Simulation summary

MnFe3P4 (Pm) / DFT-r2SCAN / cell volume V: 92.24 Å³ / number of formula units Z: 1 / volume per atom: 11.53 Å³
InGaN2 (#164) / DFT-PBEsol / cell volume V: 131.9 Å³ / number of atoms in the cell: 12 / volume per atom: 10.99 Å³